DFT results

Calculations on InCu₃O₂ (Pmma, orthorhombic) with MACE-MPA-0 (machine-learned potential) yield a cell volume V (Z = 2) of 186.0 Å³.
Calculations on Sc₂Co₂GeSi (P4mm, tetragonal) with PBEsol yield a volume of the unit cell of 90.39 Å³ and a number of formula units Z of 1.
With r2SCAN, we obtain for Zn₂TeO₅ (C2/c, monoclinic) a unit cell volume (32 atoms) of 357.1 Å³.
Calculations on Li3Nb2S11 (C2/c) with PET-OMAD-S (machine-learned potential) yield a unit cell volume of 2889 Å³, a number of formula units Z of 8 and a volume per atom of 22.57 Å³.
With PBE+U, we obtain for Na₂MnZnF₆ (P4/mmm, tetragonal) a cell volume V of 141.1 Å³, a number of formula units Z of 1 and a volume per atom of 14.11 Å³.
With PET-OMat-S (machine-learned potential), we obtain for Co₂Ag₂Al₃ (Cm, monoclinic) a conventional cell volume of 205.9 Å³ and a number of formula units Z of 2.
With LDA, we obtain for PbSi₃C₂Ge₂ (P3m1, trigonal) a volume of the conventional unit cell (16 atoms) of 253.7 Å³.
With r²SCAN+rVV10, we obtain for Cu₂TiO₃(SeO₃) (P-1, triclinic) a unit cell volume of 242.8 Å³, a number of formula units Z of 2 and a volume per atom of 12.14 Å³.